Computed values

With r²SCAN, we obtain for a (011̄2) slab of delafossite GaCuO₂ [R3̄m] (O-terminated, with CuGa beneath) an outer atoms move out from slab middle (O) of -0.02 Å.

Calculations on the (102) surface of RbSn2Br5 [I4/mcm] (ending in Sn over Br) with r2SCAN+rVV10 yield an outer atoms move out from slab middle (Sn) of -0.56 Å.

With r²SCAN, we obtain for a (011̄2) slab of LiSbF₆ [R3̄] (F-terminated, with 2 F beneath) an outer atoms move out from slab middle (F) of 0.09 Å.

Calculations on the (001) surface of UFeGa5 [P4/mmm] (ending in half a plane of Fe over 2 Ga) with r²SCAN yield an outer atoms move out from slab middle (Fe) of -0.50 Å.

Calculations on a (110) slab of BeMgS₂ [I4̄2d] (S-terminated, with MgBe beneath) with r²SCAN yield an outer atoms move out from slab middle (S) of 0.04 Å.

With r²SCAN, we obtain for a (0001) slab of Fe₂Mn₃Si₃ [P6₃/mcm] (terminated by half a plane of Fe, with Mn₃Si₃ beneath) an outer atoms move out from slab middle (Fe) of -0.15 Å.

With r²SCAN, we obtain for the (10-11) surface of CdGeO3 ilmenite [R-3] (ending in O over Ge) an outer atoms move out from slab middle (O) of 0.15 Å.

With r2SCAN+rVV10, we obtain for a (001) slab of ordered GeTe₀.₇₅S₀.₂₅ [P2/c] (Ge-terminated, with Ge and Te₃S beneath) an outer atoms move out from slab middle (Ge) of -0.32 Å.

With r²SCAN, we obtain for the (100) surface of tetragonal SrSnO3 [I4/mcm] (ending in O over SrSnO) an outer atoms move out from slab middle (O) of -0.06 Å.

Calculations on a (112̄0) slab of delafossite AlAgO₂ [R3̄m] (AlAgO2-terminated, with AlAgO2 beneath) with r²SCAN yield an outer atoms move out from slab middle (O) of 0.04 Å, an outer atoms move out from slab middle (Al) of -0.27 Å and an outer atoms move out from slab middle (Ag) of 0.12 Å.

Calculations on the (001) surface of La3Si3Cl2 [C2/m] (ending in Si over Cl) with r2SCAN+rVV10 yield an outer atoms move out from slab middle (Si) of -0.10 Å.

With r2SCAN+rVV10, we obtain for the (10-1) surface of Sr2ZnSbN [P21/m] (ending in Sb over Sr) an outer atoms move out from slab middle (Sb) of -0.12 Å.

With r2SCAN+rVV10, we obtain for a (150) slab of Ge₂Te₂S [Cmc2₁] (Ge₂TeS-terminated, with 2 Te beneath) an outer atoms move out from slab middle (S) of -0.10 Å and an outer atoms move out from slab middle (Te) of 0.33 Å.

With r²SCAN, we obtain for the (101) surface of Y2Pd5Si2 [P4/mmm] (ending in half a plane of YPd over Pd) an outer atoms move out from slab middle (Pd) of -0.25 Å and an outer atoms move out from slab middle (Y) of -0.32 Å.

With r²SCAN, we obtain for the (111) surface of TbB6 [Pm-3m] (ending in 3 B over Tb) an outer atoms move out from slab middle (B) of -0.12 Å.

Calculations on a (111̄) slab of kosmochlor (CrNaSi₂O₆) (NaO-terminated, with SiO beneath) with r2SCAN+U yield an outer atoms move out from slab middle (O) of -0.04 Å and an outer atoms move out from slab middle (Na) of 0.15 Å.

With r²SCAN, we obtain for the (10-11) surface of 3R-CaGe2 [R-3m] (ending in Ge over Ca) an outer atoms move out from slab middle (Ge) of -0.12 Å.

With r2SCAN+rVV10, we obtain for the (100) surface of Cd3ZnTe4 [P-43m] (ending in half a plane of Cd over 2 Te) an outer atoms move out from slab middle (Cd) of -1.48 Å.

With r²SCAN, we obtain for a (110) slab of Nb₂K₄Si₈O₂₃ [P1̄] (O-terminated, with K, KO, Si and O beneath) an outer atoms move out from slab middle (O) of -0.71 Å.